formula & symmetry & system & experiment & method & result \\
\hline
KH2PO4 & Fdd2 & - & KH2PO4 (I-42d): electronic permittivity 2.16 (single crystal, at 500 nm, along c, square of index near 500 nm, not long-wavelength limit) & r²SCAN & frequency of the most intense Raman mode 2460 1/cm; percent area of the most intense Raman band 25; differential Raman cross section per unit volume of the strongest line 46 ×10⁻⁹ per cm per sr; total Raman efficiency S_tot 180 ×10⁻⁹ per cm per sr; Tr(ε∞)/3 2.24 \\
SnCrRbSe4 & Pm, no. 6 & - & - & r2SCAN+rVV10 & shear modulus μ 18.6 GPa; modulus of elasticity in tension 46.9 GPa; Poisson's ratio 0.26; density ρ 4.70 g cm⁻³; modulus of hydrostatic compression 30.2 GPa; AU 2.3 \\
La2Mg3Ga2 & C2/m & - & - & r²SCAN & Vzz at the La nucleus 7.27 ×10²¹ V/m²; EFG asymmetry parameter η at the La site 0.97; La quadrupolar coupling magnitude 36.2 MHz; highest La NQR frequency 6.98 MHz; Vzz at the Ga nucleus 8.95 ×10²¹ V/m²; EFG asymmetry parameter η at the Ga site 0.04 \\
VInRbBr6 & P-31c, no. 163 & - & - & r2SCAN+U+rVV10 & Curie–Weiss θ -24 K \\
PtRaH6 & R-3m, no. 166 & - & - & r²SCAN & computed direct band gap with SOC 3.57 eV \\
GaLaAsF & P4/nmm, no. 129 & - & - & GGA-PBEsol & lowest zone-center optical phonon frequency (negative if imaginary) -74.75 1/cm \\
GeSi15C16 & Pmm2 & C vacancy & - & the study of a defect in DD-RSH-CAM (with r2SCAN+rVV10's lattice and size correction) & DD-RSH-CAM donor ionization energy 0.65 eV; depth of the deepest C vacancy level from the nearest band edge (DD-RSH-CAM) 0.75 eV \\
AuSb2S2 & P2_1/m, no. 11 & - & - & r2SCAN+rVV10 & density of states at the Fermi energy 0.18 per eV per atom \\